Calculated properties

Crystal & Symmetry & Functional & Remark & Result \\
\hline
Mn$_2$Fe$_2$Co & No. 69 & WC & another spin order may be lower & total magnetic moment per formula unit 8.21 μ_B \\
Co$_3$IrGe$_3$Sb$_6$Se$_3$ & No. 148 & r²SCAN+rVV10 & - & net moment per formula unit 0.00 μB \\
Ca$_2$Pt$_9$B$_4$ & No. 164 & r2SCAN & - & total spin moment 0.00 μB per formula unit \\
Pa1 Pd6 Sn1 & Fm-3m & r2SCAN & - & net magnetic moment 0.00 μB/formula unit \\
TaS2Cl2 & C2/m & HSE06+D3 & - & magnetic moment 0.00 μB per formula unit \\
Co$_2$PdGa$_3$ & No. 123 & r2SCAN & - & net magnetic moment 1.61 μB per formula unit \\
Ca$_2$BeMoN$_4$ & No. 82 & r²SCAN+rVV10 & - & magnetic moment 0.00 μB/formula unit \\
Fe22GaB6 & F-43m & r2SCAN & - & total magnetic moment per formula unit 53.50 μ_B \\
Cu$_2$PdF$_6$ & No. 14 & r2SCAN & - & total magnetic moment per formula unit 0.00 μB \\
CsCl-type plutonium monosulfide & - & PBEsol & another spin order may be lower & net moment 5.80 μB/formula unit \\
Li$_3$BeH$_5$ & No. 140 & r2SCAN & - & net moment per formula unit 0.00 μB \\
Ga2Sn2O5 & C2/c & r²SCAN+rVV10 & - & total magnetic moment 0.00 μB per formula unit \\
ErMo$_3$ & No. 225 & r2SCAN & 4f moments left out & total magnetic moment per formula unit 0.00 μB \\
CrFe$_3$S$_4$ & No. 215 & r2SCAN & doubtful: the cells may be in different spin or electronic states, so their differences needn't come from the stated change; another spin order may be lower & total magnetic moment 8.0 μB/formula unit \\
KBa$_4$B$_3$N$_6$ & No. 166 & r2SCAN & - & total spin moment per formula unit 0.00 μB \\
manganese ditelluride & No. 205 & HSE06 & other calculations of this phase find no net moment & total magnetic moment per formula unit 1.02 μ_B \\
Cd$_2$Mn$_3$O$_8$ & No. 12 & r²SCAN+U & - & total magnetic moment per formula unit 9.00 μB \\
Mn$_2$ReFeB$_4$ & No. 6 & PBEsol+SOC & another spin order may be lower & total spin moment per formula unit 5.87 μB \\
SrCdHf$_2$O$_6$ & No. 26 & r2SCAN & - & total spin moment 0.00 μB per formula unit \\
Heusler Co$_2$MnSi & No. 225 & PBE & - & total spin moment per formula unit 5.0 μB \\
nickel hydride & No. 216 & PBE & - & magnetic moment per formula unit 0.00 μB \\
UAu$_2$In & No. 225 & r2SCAN & - & total magnetic moment 0.00 μB per formula unit \\
ThCoC$_2$ & No. 38 & r2SCAN & - & total magnetic moment per formula unit 0.00 μB \\
Rh$_3$Ni$_2$Cu & No. 156 & LDA & another spin order may be lower & net magnetic moment 1.83 μB per formula unit \\
NaGdPd$_2$F$_8$ & No. 97 & r2SCAN & the magnetic order is undecided & net magnetic moment 7.00 μB per formula unit \\
Ag$_8$Al$_7$RhO$_{16}$ & No. 164 & r²SCANh & - & magnetic moment per formula unit 0.00 μB \\
PbCo$_2$(HPO$_4$)(PO$_4$)(OH)·H$_2$O & No. 11 & r²SCAN+U & - & total magnetic moment per formula unit 3.00 μB \\
V$_5$W$_3$O$_{20}$ & No. 1 & r²SCAN+U & the magnetic order is undecided & total magnetic moment 3.00 μB per formula unit \\
Cu3NiF6 & P-1 & r²SCAN+U & - & total spin moment 0.00 μB per formula unit \\
Ni2Al2Si & P3m1 & r2SCAN & - & net magnetic moment 0.00 μB per formula unit \\
CaMgNi4 & F-43m & PBEsol & - & magnetic moment 0.00 μB per formula unit \\
YMn2Cu2As2Te2 & P-3m1 & r2SCAN & - & magnetic moment 0.00 μB per formula unit \\